First-principles data

When hexagonal Ba3Pt2ZrO9(10-10) in P63/mmc (on: cation) is calculated with r²SCAN (remark: with the H2O split), the E_ads (H2O, metal/metalloid ion site) is -1.48 eV.